Calculated properties

## CuAg2P [#2]
r²SCAN+rVV10 results
density ρ: 8.13 g/cm3
formation energy with respect to competing phases: 69 meV/atom
atomisation energy per atom: 3.51 eV/atom
Fermi-level density of states: 0.26 per eV per atom